Calculated properties

- Li1 O6 Si2 Ti1 (space group C2/c): HSE06 unit-cell volume 428.5 Å³, number of atoms in the cell 40